{"formula": "La3Zn2In4 intermetallic", "sg": "C2/m, #12", "xc": "DFT-r2SCAN", "formation energy from the elements [eV/atom]": -0.60}
{"formula": "CuIn3P2Se2", "sg": "P-4m2, #115", "xc": "DFT-r2SCAN", "formation energy from the elements [eV/atom]": -0.46}
{"formula": "Er6CoBr10 (erbium cobalt bromide)", "sg": "P-1, #2", "xc": "r²SCAN+rVV10", "formation energy from the elements [eV/atom]": -1.76}
{"formula": "Ba2CaO2I2", "sg": "I4/mmm, #139", "xc": "DFT-r2SCAN", "formation energy from the elements [eV/atom]": -2.61}
{"formula": "MoCoP (molybdenum cobalt phosphide)", "sg": "Pnma, #62", "xc": "DFT-r2SCAN", "formation energy from the elements [eV/atom]": -0.56}
{"formula": "TaTl3Po4", "sg": "I-43m", "xc": "r²SCAN+rVV10", "formation energy from the elements [eV/atom]": -0.15}
{"formula": "Ba3Pd7B2", "sg": "R-3m", "xc": "DFT-r2SCAN", "formation energy from the elements [eV/atom]": -0.54}
{"formula": "C6H12CuN2O8", "sg": "P-1", "xc": "rVV10", "formation energy from the elements [eV/atom]": -0.62}
{"formula": "CaPbCu4O6 (calcium lead copper oxide)", "sg": "Pmm2, #25", "case": "1/1 superlattice", "xc": "SevenNet-l3i5 (machine-learned potential)", "formation energy from the elements [eV/atom]": -1.02}
{"formula": "CaUF6 (calcium uranium fluoride)", "sg": "Fm-3m, #225", "xc": "r²SCAN+U", "formation energy from the elements [eV/atom]": -4.04}
{"formula": "AgCd2InS4 (silver cadmium indium sulfide)", "sg": "Cm, #8", "xc": "MACE-MPA-0 (machine-learned potential)", "formation energy from the elements [eV/atom]": -0.52}
{"formula": "Ca2ScHfP4 (calcium scandium hafnium phosphide)", "sg": "P2/m, #10", "xc": "DFT-r2SCAN", "formation energy from the elements [eV/atom]": -1.40}